We ran r2SCAN+rVV10 on a (121)-oriented surface of botallackite (copper oxychloride) (terminated by 3 O, with H3Cl beneath) and found that its E_surf is 0.52 J m-2.
When Fe3(PO4)2(OH)2 (space group P21/c) is calculated with r2SCAN+U, the vibrational free energy at 50 K is 113 meV per atom, the vibrational free energy at 100 K is 112 meV per atom, the vibrational free energy at 200 K is 105 meV per atom, the vibrational free energy at 298 K is 92 meV per atom, the vibrational free energy at 600 K is 23 meV per atom and the vibrational free energy at 1000 K is -118 meV per atom.